{"compound": "ThLi₂K₂S₄", "space_group": "C2/m", "method": "HSE06", "computed band gap [eV]": 3.49}
{"compound": "CrIBr₂", "space_group": "C2", "system": "spins alternating (100) planes", "method": "r²SCAN+rVV10", "computed band gap [eV]": 1.61}
{"compound": "CuSO4", "space_group": "Pnma", "method": "r²SCAN0", "computed band gap [eV]": 5.43}
{"compound": "GaFe₅Mn₂N₈", "space_group": "I4̄m2", "method": "r2SCAN", "computed band gap [eV]": 0.00}